Simulation summary

MgAgAl in Cmcm by r2SCAN => net moment 0.00 μB/formula unit
CoPt₅ in P-62m by r2SCAN (remark: another spin order may be lower) => net moment 4.36 μB/formula unit
GeF₂ in P3₁21 by r2SCAN+rVV10 => net moment 0.00 μB/formula unit
ErIrSi₃ in I4mm by HSE06 (remark: other calculations of this phase find no net moment) => net moment 2.43 μB/formula unit
KLaTe₂ in R-3m by SCAN => net moment 0.00 μB/formula unit
K₂MgC₄ in I-42d by r2SCAN => net moment 0.00 μB/formula unit
Pu₄YCo₃ in I4/mcm by AM05 (remark: doubtful; another spin order may be lower) => net moment 19.65 μB/formula unit
Co₂Pt₃PdNi₂ in Pmm2 by r2SCAN (remark: another spin order may be lower) => net moment 7.56 μB/formula unit
AgRhGeO₄ in Pnma by r2SCAN => net moment 0.00 μB/formula unit
Sr₂Fe₂OS₂F₂ in I4/mmm by rSCAN (remark: other calculations of this phase find no net moment) => net moment 8.01 μB/formula unit
LiZr2N3 in C2/m by r2SCAN => net moment 0.00 μB/formula unit
SrMnSn in P4/nmm by r2SCAN+rVV10 => net moment 0.00 μB/formula unit
Co₁₀Pt₂₀BP₄ in P4/m by r2SCAN => net moment 24.60 μB/formula unit
(As₄S₄)(SBr₂) in P1 by r2SCAN+D4 => net moment 0.00 μB/formula unit
Li₁₁Ta₃O₉F₄ in Cm by r2SCAN+rVV10 => net moment 0.00 μB/formula unit
C30H15IN9 in P1 by rVV10 (remark: another spin order may be lower) => net moment 0.82 μB/formula unit